{"formula": "Na(O2)2", "sg": "P4/mbm, No. 127", "xc": "r²SCAN", "volume [Å3/atom]": 12.8}
{"formula": "BiPaO4", "sg": "I41/amd", "xc": "r²SCAN", "B/G": 3.06, "compressional wave velocity [km s⁻¹]": 5.25, "S-wave velocity V_S [km s⁻¹]": 2.50, "average sound speed v_avg [km s⁻¹]": 2.81, "Debye temperature T_D [K]": 351, "minimum lattice contribution to the thermal conductivity [W/(m·K)]": 1.0}